Simulation summary

MoAl2O6 (P4_2/mnm) was studied in phonons at Γ and the response to a field (r²SCAN+U), where its εs (AMSET input) equals 23.7 and its effective PO phonon energy ħω_PO equals 90 meV.
Within phonons at Γ and the response to a field (r²SCAN), Bi2In2Na2Sb5As (Pm) is found to have an εs (AMSET input) of 19.3 and an effective PO phonon energy ħω_PO of 15 meV.